First-principles data

- Sc-Pd-Sn compound ScPd6Sn2 in P-62m, No. 189: r2SCAN-L D(E) averaged from about 0.2 eV below to about 0.2 eV above E_F 0.290 states/eV per atom
- CaAg2 in Imma, -1.5% biaxial strain in the (010) plane: BEEF-vdW D(E) averaged from about 0.2 eV below to about 0.2 eV above E_F 0.396 states/eV per atom, ΔE vs. the undeformed cell 3.512 meV/atom, half-trace of the in-plane stress tensor (compression negative) -1.544 GPa
- Y3PdZn2 in P4/mmm, +1.2% uniaxial strain along [001]: PBEsol D(E) averaged from about 0.2 eV below to about 0.2 eV above E_F 0.703 states/eV per atom, ΔE vs. the undeformed cell 0.523 meV/atom, axial stress under uniaxial loading (tensile positive) 0.872 GPa
- lead mercury telluride PbHgTe2 in P4/mmm, No. 123: vdW-DF2 D(E) averaged from about 0.2 eV below to about 0.2 eV above E_F 0.740 states/eV per atom
- barium lanthanum telluride BaLaTe2 in P4/mmm, No. 123: PBEsol D(E) averaged from about 0.2 eV below to about 0.2 eV above E_F 0.462 states/eV per atom, average Fermi velocity 5.834 10⁵ m/s, polycrystalline shear modulus in the Voigt-Reuss-Hill approximation 23.09 GPa, VRH Young's modulus 59.26 GPa, elastic constant C11 74.53 GPa, elastic constant C12 54.01 GPa
- Hf3B4 in Immm: LDA (remark: doubtful: the average over energy may be far from the value at the Fermi level itself, and can even change the other way) D(E) averaged from about 0.2 eV below to about 0.2 eV above E_F 0.404 states/eV per atom
- V-Cu-Ni compound V6CuNi in Pm-3, No. 200: PBEsol D(E) averaged from about 0.2 eV below to about 0.2 eV above E_F 1.554 states/eV per atom, polycrystalline shear modulus in the Voigt-Reuss-Hill approximation 96.13 GPa, VRH Young's modulus 250.0 GPa, elastic constant C11 384.9 GPa, elastic constant C12 120.3 GPa, elastic constant C44 77.46 GPa
- titanium rhodium zinc germanide TiRh4Zn2Ge in P4/mmm, No. 123, +2% (001) biaxial strain: AM05 D(E) averaged from about 0.2 eV below to about 0.2 eV above E_F 0.342 states/eV per atom
- tungsten cobalt germanide WCoGe in P63mc, No. 186: WC D(E) averaged from about 0.2 eV below to about 0.2 eV above E_F 0.929 states/eV per atom
- fcc palladium, -0.8% strain applied along the [111] axis: HSE06 D(E) averaged from about 0.2 eV below to about 0.2 eV above E_F 1.488 states/eV per atom, average Fermi velocity 3.775 10⁵ m/s, ΔE vs. the undeformed cell 0.371 meV/atom, axial stress under uniaxial loading (tensile positive) -1.087 GPa
- quaternary Heusler CrFeCoGe in F-43m, +1.6% biaxial strain in the (001) plane: PBEsol D(E) averaged from about 0.2 eV below to about 0.2 eV above E_F 0.754 states/eV per atom, average Fermi velocity 1.354 10⁵ m/s, degree of spin polarisation around E_F 97.91 %, maximum atom-resolved spin moment 1.697 Bohr magnetons, spin-orbit-induced magnetic anisotropy energy (positive for an easy axis) -0.028 meV/atom, MAE density (easy axis if positive) -0.394 MJ/m³
- LaPtGaN in P4/nmm: LDA D(E) averaged from about 0.2 eV below to about 0.2 eV above E_F 0.321 states/eV per atom
- Ta-Ru-Zn compound Ta4Ru5Zn in P4/mmm, No. 123, (110) slab, slab thickness = 4.5 Å: r2SCAN+SOC (remark: doubtful) D(E) averaged from about 0.2 eV below to about 0.2 eV above E_F 0.727 states/eV per atom
- silver rhodium selenide AgRhSe2 in R-3m, No. 166: LDA D(E) averaged from about 0.2 eV below to about 0.2 eV above E_F 0.403 states/eV per atom, average Fermi velocity 3.278 10⁵ m/s
- Nb-Ti-Mo compound NbTiMo2 in Imm2, No. 44: PBEsol D(E) averaged from about 0.2 eV below to about 0.2 eV above E_F 0.861 states/eV per atom, average Fermi velocity 4.319 10⁵ m/s, polycrystalline shear modulus in the Voigt-Reuss-Hill approximation 72.26 GPa, VRH Young's modulus 194.1 GPa, Drude plasma energy ħω_p averaged over directions 6.109 eV, orientationally averaged ρλ figure of merit 7.603 10⁻¹⁶ Ω m²
- Ti-Zr compound TiZr3 in P4/mmm, No. 123, same cell size and shape as TiTa3: PBEsol D(E) averaged from about 0.2 eV below to about 0.2 eV above E_F 1.244 states/eV per atom, average Fermi velocity 4.025 10⁵ m/s, Drude plasma energy ħω_p averaged over directions 6.510 eV, ω_p (basal plane) 6.458 eV, ω_p ∥ c 6.612 eV, orientationally averaged ρλ figure of merit 5.979 10⁻¹⁶ Ω m²
- 4H-Ag in P63/mmc, +2% biaxial strain in the (0001) plane, other dimensions held: r2SCAN D(E) averaged from about 0.2 eV below to about 0.2 eV above E_F 0.271 states/eV per atom, average Fermi velocity 14.13 10⁵ m/s, half-trace of the in-plane stress tensor (compression negative) 4.057 GPa
- Zr-Au-In compound ZrAuIn, film with its surfaces parallel to the (10-10) planes, thickness ≈ 12 Å, indices referred to the ordered cell, Cu substituted for the outermost Au: r2SCAN D(E) averaged from about 0.2 eV below to about 0.2 eV above E_F 0.412 states/eV per atom, degree of spin polarisation around E_F 0.99 %, maximum atom-resolved spin moment 0.563 Bohr magnetons
- La-Pd-Pt-Al compound La2Pd4Pt2Al in C2/m, No. 12, +3.6% strain applied along the [001] axis: PBEsol D(E) averaged from about 0.2 eV below to about 0.2 eV above E_F 0.376 states/eV per atom, ΔE vs. the undeformed cell 8.256 meV/atom, axial stress under uniaxial loading (tensile positive) 4.004 GPa
- SSeTe2Zr2 in Imm2, No. 44: r2SCAN D(E) averaged from about 0.2 eV below to about 0.2 eV above E_F 0.158 states/eV per atom
- Ti-Ta-Al compound TiTaAl in P63/mmc, No. 194: SCAN+rVV10 D(E) averaged from about 0.2 eV below to about 0.2 eV above E_F 0.385 states/eV per atom
- Mn-Fe-Co-Ni compound MnFeCoNi in I-4m2, No. 119: PBEsol+SOC D(E) averaged from about 0.2 eV below to about 0.2 eV above E_F 1.184 states/eV per atom, maximum atom-resolved spin moment 1.880 Bohr magnetons, maximum absolute m_orb over all atomic sites 0.044 Bohr magnetons
- Mg-Hg-Rh-Ni compound MgHg3RhNi in C2/m, No. 12: optB88-vdW D(E) averaged from about 0.2 eV below to about 0.2 eV above E_F 0.446 states/eV per atom
- strontium copper germanide SrCuGe in P63/mmc, No. 194: HSEsol D(E) averaged from about 0.2 eV below to about 0.2 eV above E_F 0.474 states/eV per atom, polycrystalline shear modulus in the Voigt-Reuss-Hill approximation 13.56 GPa, VRH Young's modulus 37.77 GPa, elastic constant C11 88.45 GPa, elastic constant C12 84.32 GPa, elastic constant C13 24.77 GPa
- chromium cobalt sulfide CrCo3S4 in P-43m, No. 215, biaxially strained by +2% in the (001) plane, cell otherwise fixed: optB88-vdW (remark: doubtful: the average over energy may be far from the value at the Fermi level itself, and can even change the other way) D(E) averaged from about 0.2 eV below to about 0.2 eV above E_F 0.984 states/eV per atom
- Mg-Lu-Sc-In compound MgLuScIn in F-43m, No. 216, same cell size and shape as MgLaScIn: r2SCAN+rVV10 D(E) averaged from about 0.2 eV below to about 0.2 eV above E_F 0.769 states/eV per atom, average Fermi velocity 3.525 10⁵ m/s
- Sr-Pd-Pb compound SrPd2Pb2 in P4/nmm, No. 129: PBEsol D(E) averaged from about 0.2 eV below to about 0.2 eV above E_F 0.549 states/eV per atom
- Nb-Ir-Pd compound Nb2IrPd in P4/mmm, No. 123: HSE06 D(E) averaged from about 0.2 eV below to about 0.2 eV above E_F 0.626 states/eV per atom, average Fermi velocity 6.080 10⁵ m/s
- Pt-Ni-Ag compound Pt2NiAg in R-3m, No. 166: HISS D(E) averaged from about 0.2 eV below to about 0.2 eV above E_F 0.323 states/eV per atom, degree of spin polarisation around E_F -16.63 %, maximum atom-resolved spin moment 1.440 Bohr magnetons
- rhodium iron selenide Rh2FeSe6 in C2/m, No. 12: AM05 (remark: doubtful: the average over energy may be far from the value at the Fermi level itself, and can even change the other way) D(E) averaged from about 0.2 eV below to about 0.2 eV above E_F 0.366 states/eV per atom
- Sc-Ti-Cu-Al compound ScTiCu4Al2 in I41/amd, No. 141, (110) slab, slab thickness = 6.4 Å: r2SCAN D(E) averaged from about 0.2 eV below to about 0.2 eV above E_F 0.542 states/eV per atom
- La-Co compound LaCo2 in Fd-3m, No. 227, spin polarisation off: r2SCAN D(E) averaged from about 0.2 eV below to about 0.2 eV above E_F 1.203 states/eV per atom